DFT results

wurtzite GaN (space group P6_3mc), complex formed by the lithium interstitial and a cadmium dopant on a gallium site; r2SCAN; binding energy (positive if they attract) (Cd_Ga(-1) + Li_i(+1) → Cd_Ga–Li_i(0)): 0.61 eV
LiNi3Ga (space group Pnma); r2SCAN; volume: 11.2 Å³ per atom
rhombohedral BiI3, conduction electrons; r2SCAN with spin–orbit coupling; highest power factor over relaxation time (300 K): 6.1 ×10¹⁰ W/(m K² s); highest power factor over relaxation time (600 K): 13 ×10¹⁰ W/(m K² s); highest power factor over relaxation time (900 K): 18 ×10¹⁰ W/(m K² s)
tilasite (CaMg(AsO4)F), molybdenum dopant on an arsenic site; DD-RSH-CAM; transition level above valence band (+1/0): 5.71 eV; transition level below conduction band (+1/0): 3.12 eV
Y5GaTe4 (space group I4/m); r2SCAN+rVV10; elastic constant (C16): 17.8 GPa
Ni2PtCu2Al5 (space group R-3m); r2SCAN; adsorption energy of H by r2SCAN: -0.31 eV; adsorption energy of CH3 by r2SCAN: 0.76 eV; adsorption energy of H less that of CH3 by r2SCAN: -1.07 eV
cubic barium fluoride (111) on a single-layer molybdenum diselenide substrate; r2SCAN+rVV10 (remark: this method missed its lab check); electronic permittivity of the film along the normal: 2.30
YInGaAlN4 (space group Pm); PET-OMAD-S (machine-learned potential); volume: 13.5 Å³ per atom
Hf2CB (space group I4_1/amd), fixed Hf2CN cell; HSE06; density of states within about 0.2 eV of the Fermi level: 0.255 states/eV per atom
LaY2Ni4Al2 (space group C2/m); r2SCAN; resistivity rise at 300 K: 0.36 % per K; resistivity at 77 K: 8.2 μΩ cm; resistivity of 8nm wire along best of three axes at 300 K: 37 μΩ cm; current weighted mean free path at 300 K: 4.3 nm; Drude lifetime at 300 K: 11 fs; electronic thermal conductivity by Wiedemann Franz at 300 K: 15 W/(m K)
Ga4Al3P4As3 (space group Imm2); LDA; hole mass (harmonic mean over directions): 0.239 m_e
Sr3TeS2 (space group Immm), lanthanum dopant on a strontium site, 4i site, fractional coordinates 0, 0, 0.32, growth regime where this defect forms most readily; r2SCAN+rVV10 with HSE06 band edges; formation energy with Fermi level at valence band top (charge +1): -1.84 eV; formation energy with Fermi level at valence band top (charge 0): 0.72 eV
EuSc3(BO3)4 (space group C2/c); r2SCAN; magnetisation: 0.32 T
Ag2In2SeS3 (space group C2); r2SCAN with spin–orbit coupling (remark: The undoped crystal's own electrons and holes change the coefficient by 10 μV/K or more up to 10¹⁹ per cm³ at 900 K, and the second set's often at heavier doping and lower temperature too. Those values hang on the gap, and on giving electrons and holes the same relaxation time. r2SCAN usually makes a gap too narrow. HSE06 gives these bands a gap of 1.36 eV); undoped Seebeck coefficient (600 K): -462 μV/K; undoped Seebeck coefficient (900 K): -318 μV/K
mullite-type Bi2Al4O9, hole-type charge carriers; r2SCAN with spin–orbit coupling; Seebeck coefficient at 600 K (doping 1e+18 per cm³): 739 μV/K; Seebeck coefficient at 600 K (doping 1e+19 per cm³): 541 μV/K; Seebeck coefficient at 600 K (doping 1e+20 per cm³): 345 μV/K; Seebeck coefficient at 600 K (doping 1e+21 per cm³): 164 μV/K
frohbergite (FeTe2), hole-type charge carriers; r2SCAN with spin–orbit coupling (remark: The undoped crystal's own electrons and holes change the coefficient by 10 μV/K or more up to 10¹⁹ per cm³ at 600 K and up to 10²⁰ at 900 K, and the second set's often at heavier doping and lower temperature too. Those values hang on the gap, and on giving electrons and holes the same relaxation time. r2SCAN usually makes a gap too narrow); Seebeck coefficient at 300 K (doping 1e+18 per cm³): 445 μV/K; Seebeck coefficient at 300 K (doping 1e+19 per cm³): 252 μV/K; Seebeck coefficient at 300 K (doping 1e+20 per cm³): 95 μV/K; Seebeck coefficient at 300 K (doping 1e+21 per cm³): 29 μV/K
ZnBe2S3 (space group Fdd2), (010) facet; r2SCAN+rVV10; surface energy: 0.77 J/m²
LaS2 (space group Pnma), N on S's site, site 4c at 0.1 0.25 0.66; HSE06; transition level above valence band (+1/0): 0.10 eV; transition level below conduction band (+1/0): 1.20 eV; transition level above valence band (0/-1): 1.16 eV; transition level below conduction band (0/-1): 0.14 eV
amorphous Sc2Zr2O7 on GaN; r2SCAN with hybrid band edges (remark: a learned potential made the glass); hole barrier: 1.017 eV
La40O60 glass (at.%), silver interstitial; HSE06 (remark: this method failed its lab check; a learned potential made the glass); standard deviation over sites of the transition level above valence band (+3/+2): 0.58 eV; standard deviation over sites of the transition level above valence band (+2/+1): 0.34 eV; standard deviation over sites of the transition level above valence band (+1/0): 0.26 eV; standard deviation over sites of the transition level above valence band (0/-1): 0.16 eV; standard deviation over sites of the transition level above valence band (+3/+1): 0.22 eV; standard deviation over sites of the transition level above valence band (+1/-1): 0.20 eV
Ti4RuS8 (space group C2/m); r2SCAN; unscreened plasma energy of free electrons: 2.21 eV; least unscreened plasma energy over polarisations: 1.49 eV; lowest plasmon: 21.42 eV; sunlight absorbed by an opaque piece: 60 %; daylight through a 10 nm film: 38 %; width of hyperbolic range: 0.00 eV
Mg2InVN4 (space group Pmn2_1); r2SCAN (remark: signs depend on the cell's orientation); electrons' part of the Pockels coefficient (r51): -1.00 pm/V; electrons' part of the Pockels coefficient (r23): -1.21 pm/V; electrons' part of the Pockels coefficient (r13): -0.95 pm/V; electrons' part of the Pockels coefficient (r33): 1.44 pm/V; electrons' part of the Pockels coefficient (r42): -1.02 pm/V
franklinite (ZnFe2O4); G₀W₀@HSE06; least direct gap within one spin by G0W0 from HSE06: 3.73 eV; splitting of the conduction edge between the spins by G0W0 from HSE06: 0.00 eV; band gap by G0W0 from HSE06: 3.71 eV; splitting of the valence edge between the spins by G0W0 from HSE06: 0.00 eV [experiment: optical gap 1.9 eV (spinel, bulk)]
InGaZnO4 (space group P2/m), complex formed by a tungsten dopant on an indium site and a tin dopant on an indium site, atomically ordered alloy; r2SCAN (remark: Sn_In–W_In(+4) may not be converged); transition level above valence band (+4/+3): 1.03 eV